Compound, Space group, Functional, Cell volume V [Å³], Number of formula units Z, Volume per atom [Å³]
tetragonal Cu2MgO2, I41/amd, r²SCAN, 229.6, 4, 11.48